First-principles data

Q: What does HSE06 + spin-orbit coupling give for electrons in In2SiS3 in P-1?
A: The S at carrier concentration 1e+18 cm⁻³ and T = 600 K is -591 μV K⁻¹, the S at carrier concentration 1e+19 cm⁻³ and T = 600 K is -393 μV K⁻¹, the S at carrier concentration 1e+20 cm⁻³ and T = 600 K is -203 μV K⁻¹ and the S at carrier concentration 1e+21 cm⁻³ and T = 600 K is -68 μV K⁻¹.

Task: estimate the DFT-PBEsol result for Fe4AsP in Imma (remark: not the ground state; doubtful: it relaxed to a cell whose proportions differ from the given one's by over 8%; without LO-TO splitting).
Answer: highest-frequency Γ mode without LO–TO splitting 444 cm-1